Comparing methods with experiment: density

Ca3(BO3)2 (R-3c). Experiment gives 3.1 g/cm³ and 3.11 g/cm³ (takedaite, calculated from cell, X-ray). Calculations give 3.09 g/cm³ with PBE0, 3.12 g/cm³ with DFT (r2SCAN), 3.17 g/cm³ with r2SCAN+rVV10, 3.14 g/cm³ with r2SCANh and 3.16 g/cm³ with r2SCAN0.

TlSe-type TlS. Measurements give 7.61 g/cm³ (tetragonal) and 7.62 g/cm³ (tetragonal). Calculations give 7.34 g/cm³ with DFT (r2SCAN), 7.7 g/cm³ with HSEsol, 8.11 g/cm³ with DFT (LDA), 7.54 g/cm³ with optB86b-vdW and 7.61 g/cm³ with r2SCAN+rVV10.

CaPo (Fm-3m). In the lab it is 6.04 g/cm³ (halite type). Calculations give 5.92 g/cm³ with hybrid DFT (HSE06), 6.31 g/cm³ with HSE06+D3, 6.02 g/cm³ with r2SCAN+rVV10, 5.92 g/cm³ with DFT (r2SCAN), 6.09 g/cm³ with HSEsol and 6.14 g/cm³ with DFT (PBEsol).

rhombohedral LaAlO3 (R-3c). In the lab it is 6.51 g/cm³ (rhombohedral perovskite) and 6.532 g/cm³ (perovskite, from unit-cell volume). Calculations give 6.55 g/cm³ with hybrid DFT (HSE06), 6.57 g/cm³ with r2SCAN+rVV10, 6.62 g/cm³ with r2SCAN0, 6.373 g/cm³ with DFT (PBE), 6.51 g/cm³ with DFT (r2SCAN), 6.741 g/cm³ with DFT (LDA), 6.583 g/cm³ with DFT (PBEsol) and 6.56 g/cm³ with r2SCANh.